We ran r²SCAN on HfTiPd4Al2 in P-6m2 and found that its cell volume is 130.4 Å³ and its number of atoms in the cell is 8. When CsCl-type InLa is calculated with rVV10, the cell volume is 62.46 Å³ and the number of formula units Z is 1. When HgFeHF6 in P1 is calculated with r2SCAN+U, the cell volume is 113.4 Å³ and the number of formula units Z is 1. We ran rev-vdW-DF2 on Ga5BN6 in P-62m and found that its cell volume is 154.4 Å³ and its number of formula units Z is 1. When ZnPb₄Se₄S₄ in R3m, #160 is calculated with PET-OMAD-S (machine-learned potential), the cell volume (hexagonal axes) is 1032 Å³, the number of formula units Z is 3 and the volume per atom is 26.46 Å³. We ran r²SCAN on Pb4CdS5 in R-3m and found that its cell volume (hexagonal axes, Z = 3) is 758.1 Å³. When LiGaSiO4 in I-4 is calculated with HSE, the cell volume is 167.0 Å³, the number of formula units Z is 2 and the volume per atom is 11.93 Å³. When Sr₃Ni₂MoO₉ in P6₃/mmc, #194 is calculated with PBE+U, the cell volume is 372.9 Å³ and the number of atoms in the cell is 30. We ran GGA-PBEsol on NdScSb in I4/mmm, #139 and found that its cell volume (Z = 4) is 320.2 Å³. When Ba₅(BO₃)₃F in Pnma, #62 is calculated with GGA-PBE, the cell volume is 1203 Å³, the number of formula units Z is 4 and the volume per atom is 16.71 Å³. We ran r²SCAN on OsSi₄P₄ in P1, #1 and found that its cell volume (9 atoms) is 151.9 Å³. When MgHgZnTe3 in Imm2 is calculated with GGA-PBEsol, the cell volume (12 atoms) is 381.3 Å³. When Fe₂O₃ in P4₂/ncm, #138 is calculated with r2SCAN+U, the cell volume is 320.4 Å³, the number of atoms in the cell is 20 and the volume per atom is 16.02 Å³. We ran HSE on K₂BeS₂ in Ibam, #72 and found that its cell volume is 473.2 Å³ and its number of atoms in the cell is 20. When cubic Laves phase ThIr₂ is calculated with DFT-LDA, the cell volume is 438.4 Å³ and the number of formula units Z is 8. When FeCo₃GeSi₃ in R3, #146 is calculated with GGA-PBEsol, the cell volume (hexagonal axes, Z = 3) is 262.7 Å³.